DFT results

- GeI₃F [Pnma, orthorhombic], at 4.5 gigapascals: r²SCAN+rVV10 electron effective mass 0.58 m_e
- Ca₁₀O(PO₄)₆ [P6̄, hexagonal]: r²SCAN shifted to the HSE06 gap optical absorption edge at 1 μm⁻¹ (direct transitions only) 4.47 eV, theoretical absorption onset relative to the band gap 0.04 eV, optical absorption edge at 10 μm⁻¹ (direct transitions only) 7.92 eV, direct optical absorption coefficient α at λ = 589 nm 0.00 per μm, theoretical maximum power conversion efficiency of a 0.5 μm thick solar cell from direct absorption 0.0 %